Simulation summary

Task: estimate the r2SCAN+U result for Ba2CoSbO6 (I4/mmm) (at 600 K).
Answer: third-order anharmonic force in classically sampled thermal configurations as a percent of the harmonic force 23, percentage share of four-phonon interactions in the scattering of heat-conducting phonons 16 and percentage of lattice thermal conductivity from wave-like tunnelling 18

Task: estimate the r2SCAN+rVV10 result for the beryllium phosphide BeP2 (C2/c, no. 15).
Answer: formation energy per atom -0.4 eV/atom

Task: estimate the DFT (r2SCAN) result for Ba2Pb3O8 (C2/m).
Answer: incompressibility 87 GPa

Q: What does r2SCAN+rVV10 shifted to the HSE06 gap give for RbKTcBr6 (P-31c)?
A: The long-wavelength refractive index is 1.91, the high-frequency dielectric constant is 3.64, the refractive index at a wavelength of 589 nm is 2.03, the static electronic birefringence is 0.021, the birefringence Δn at 589 nm is 0.051 and the Abbe number is 7.1.

Task: estimate the r2SCAN+rVV10 result for C9H5CrFO3 (P21/c).
Answer: mean Bader effective charge QB of Cr 1.18 e, mean Bader effective charge QB of H 0.13 e, mean Bader effective charge QB of C 0.29 e, mean Bader effective charge QB of O -1.23 e and mean Bader effective charge QB of F -0.68 e

Task: estimate the DFT (r2SCAN) result for Ca2Pd4Ga3 (Cmce).
Answer: PDOS(EF) of calcium 3d orbitals per eV per atom of Ca 0.28, PDOS(EF) of palladium 4d orbitals per eV per atom of Pd 0.19, PDOS(EF) of gallium 4s orbitals per eV per atom of Ga 0.069 and PDOS(EF) of gallium 4p orbitals per eV per atom of Ga 0.47

Task: estimate the DFT (r2SCAN) result for the (11-20) facet of β-Si3N4 (top layer half a layer of N, then Si).
Answer: theoretical surface bandgap Eg 2.35 eV

Q: What does DFT-PBEsol give for Na3In3Se2S4 (C2/m, no. 12) (remark: doubtful)?
A: The directional harmonic mean hole mass ⟨1/mh*⟩⁻¹ is 0.634 m_e.

Q: What does PET-MAD-S 1.6 (machine-learned potential) give for intermetallic CuSn2 (C2/m, no. 12)?
A: The volume per atom is 21 Å³/atom.

Task: estimate the r2SCAN+rVV10 result for C12H14AgN3O3S (Pc, no. 7).
Answer: theoretical lowest direct bandgap 1.85 eV

Task: estimate the DFT-PBEsol result for Ba2Zn3 (Immm).
Answer: wavenumber of the lowest-lying optical phonon at the Brillouin zone centre (negative if imaginary) 62.94 cm^-1

Q: What does revPBE+D3 give for alpha-Al2O3?
A: The formation energy per atom is -3.0 eV/atom.
Measurements on it find a formation enthalpy of -1675.7 kJ/mol (α).

Task: estimate the DFT-PBEsol result for intermetallic CrPt5 (P4/mmm, no. 123) (+1% biaxial strain parallel to (001), zero out-of-plane strain) (remark: doubtful).
Answer: maximum site-projected spin moment 0.605 μ_B, magneto-crystalline anisotropy energy per atom (positive values indicate an easy axis) 0.015 meV/atom and volumetric magnetocrystalline anisotropy Kmc (positive for easy axis, negative for easy plane) 0.166 MJ/m³

Q: What does DFT (r2SCAN) give for Ba2AuZn (P4/mmm)?
A: The 5p orbital population per Ba atom (occupied states) is 6.0, the centroid of the occupied Ba 5p PDOS (EF = 0) is -14.21 eV, the 5d orbital population per Au atom (occupied states) is 9.9, the centroid of the occupied Au 5d PDOS (EF = 0) is -4.48 eV, the 3d orbital population per Zn atom (occupied states) is 10 and the centroid of the occupied Zn 3d PDOS (EF = 0) is -7.26 eV.

Q: What does DFT (r2SCAN) give for intermetallic La12Ni6Pb (Im-3, no. 204)?
A: The formation energy per atom is -0.3 eV/atom.

Task: estimate the r2SCAN + SOC result for holes in ordered CuInSe1.5S0.5 (C2, no. 5) (remark: The undoped crystal's own electrons and holes change the coefficient by 10 μV/K or more up to 10¹⁸ per cm³ at 300 K, up to 10¹⁹ at 600 K and up to 10²⁰ at 900 K, and the second set's often at heavier doping and lower temperature too. Those values, of which some even have their sign reversed, hang on the gap, and on giving electrons and holes the same relaxation time. r2SCAN usually makes a gap too narrow. HSE06 gives these bands a gap of 0.85 eV).
Answer: thermopower S with 1e+18 carriers/cm³ at 900 K -72 μV/K, thermopower S with 1e+19 carriers/cm³ at 900 K -16 μV/K, thermopower S with 1e+20 carriers/cm³ at 900 K 278 μV/K and thermopower S with 1e+21 carriers/cm³ at 900 K 164 μV/K